Calculated properties

SrCa2YS4 [P2/m] by r2SCAN -> real part ε_1 of the complex permittivity for 633 nm light 1.9, absorptive part ε_2 of the complex permittivity for 633 nm light 0.58
MgPd6Cu2 [P-3m1] by r2SCAN -> real part ε_1 of the complex permittivity for 633 nm light -9.9, absorptive part ε_2 of the complex permittivity for 633 nm light 17
YScNiPt [F-43m] by r2SCAN -> real part ε_1 of the complex permittivity for 633 nm light -3.6, absorptive part ε_2 of the complex permittivity for 633 nm light 9.6
Sc3Zr3FeSb2 [P-62m] by r2SCAN -> real part ε_1 of the complex permittivity for 633 nm light 1.2, absorptive part ε_2 of the complex permittivity for 633 nm light 18
ZrFe4Cu [F-43m] by r2SCAN -> real part ε_1 of the complex permittivity for 633 nm light -4.7, absorptive part ε_2 of the complex permittivity for 633 nm light 24
TaCu2Zn [P4mm] by r2SCAN -> real part ε_1 of the complex permittivity for 633 nm light -5.9, absorptive part ε_2 of the complex permittivity for 633 nm light 10
Ag3Te2Cl2 [C2/m] by r²SCAN+rVV10 -> real part ε_1 of the complex permittivity for 633 nm light 5.1, absorptive part ε_2 of the complex permittivity for 633 nm light 2.8
Ta2NbIr3 [Imma] by r2SCAN -> real part ε_1 of the complex permittivity for 633 nm light 5.9, absorptive part ε_2 of the complex permittivity for 633 nm light 23
RhPd3Sb2 [Ibam] by r2SCAN -> real part ε_1 of the complex permittivity for 633 nm light -5.1, absorptive part ε_2 of the complex permittivity for 633 nm light 19
Ir2CuB [Cmcm] by r2SCAN -> real part ε_1 of the complex permittivity for 633 nm light 3.0, absorptive part ε_2 of the complex permittivity for 633 nm light 19
Hf3NiIr2ZnGa2 [Amm2] by r2SCAN -> real part ε_1 of the complex permittivity for 633 nm light 6.0, absorptive part ε_2 of the complex permittivity for 633 nm light 22
Mg6Cu2In [Immm] by r2SCAN -> real part ε_1 of the complex permittivity for 633 nm light -29, absorptive part ε_2 of the complex permittivity for 633 nm light 17
Ba3NiSn4 [Pmmn] by r2SCAN -> real part ε_1 of the complex permittivity for 633 nm light 5.1, absorptive part ε_2 of the complex permittivity for 633 nm light 11
Ba2Pd4ZnIn3 [P-4m2] by r2SCAN -> real part ε_1 of the complex permittivity for 633 nm light -11, absorptive part ε_2 of the complex permittivity for 633 nm light 12
Fe2Co5Ir [I4/mmm] by r2SCAN -> real part ε_1 of the complex permittivity for 633 nm light -3.9, absorptive part ε_2 of the complex permittivity for 633 nm light 21
Hf3Rh2Sn3 [P-62m] by r2SCAN -> real part ε_1 of the complex permittivity for 633 nm light -0.85, absorptive part ε_2 of the complex permittivity for 633 nm light 20
NbV3Mn4 [Pmmm] by r2SCAN -> real part ε_1 of the complex permittivity for 633 nm light 6.7, absorptive part ε_2 of the complex permittivity for 633 nm light 19
Ta10W [C2/m] by r2SCAN -> real part ε_1 of the complex permittivity for 633 nm light -2.3, absorptive part ε_2 of the complex permittivity for 633 nm light 8.6
YMgZn17 [R3m] by r2SCAN -> real part ε_1 of the complex permittivity for 633 nm light -8.1, absorptive part ε_2 of the complex permittivity for 633 nm light 36
Fe2NiCuN [P4/mmm] by r2SCAN -> real part ε_1 of the complex permittivity for 633 nm light 5.0, absorptive part ε_2 of the complex permittivity for 633 nm light 15
Sc6PdCu5 [Cmmm] by r2SCAN -> real part ε_1 of the complex permittivity for 633 nm light -3.9, absorptive part ε_2 of the complex permittivity for 633 nm light 6.7
Sr2Pt2Au [C2/c] by r2SCAN -> real part ε_1 of the complex permittivity for 633 nm light 1.9, absorptive part ε_2 of the complex permittivity for 633 nm light 15
IrPd2Sb6 [P-31m] by r2SCAN -> real part ε_1 of the complex permittivity for 633 nm light 5.1, absorptive part ε_2 of the complex permittivity for 633 nm light 34
Y2Ni3RhAs4 [P-4m2] by r2SCAN -> real part ε_1 of the complex permittivity for 633 nm light 0.43, absorptive part ε_2 of the complex permittivity for 633 nm light 19
Ba3Au2Bi2 [C2/m] by r²SCAN+rVV10 -> real part ε_1 of the complex permittivity for 633 nm light 7.6, absorptive part ε_2 of the complex permittivity for 633 nm light 9.0
Sc6Rh5Sn [Immm] by r2SCAN -> real part ε_1 of the complex permittivity for 633 nm light -3.2, absorptive part ε_2 of the complex permittivity for 633 nm light 7.4
Ca2Mg5Ag5 [Pmmm] by r2SCAN -> real part ε_1 of the complex permittivity for 633 nm light -14, absorptive part ε_2 of the complex permittivity for 633 nm light 6.1
NbPt5Al [P4/mmm] by r2SCAN -> real part ε_1 of the complex permittivity for 633 nm light 15, absorptive part ε_2 of the complex permittivity for 633 nm light 35
PdAgAl2 [Fm-3m] by r2SCAN -> real part ε_1 of the complex permittivity for 633 nm light 0.18, absorptive part ε_2 of the complex permittivity for 633 nm light 21
La6Ag5Ga [Immm] by r2SCAN -> real part ε_1 of the complex permittivity for 633 nm light -5.0, absorptive part ε_2 of the complex permittivity for 633 nm light 14
Mg3Rh2Ga [Fd-3m] by r2SCAN -> real part ε_1 of the complex permittivity for 633 nm light -3.5, absorptive part ε_2 of the complex permittivity for 633 nm light 19
Sc6Ir5Ga [Immm] by r2SCAN -> real part ε_1 of the complex permittivity for 633 nm light -7.5, absorptive part ε_2 of the complex permittivity for 633 nm light 11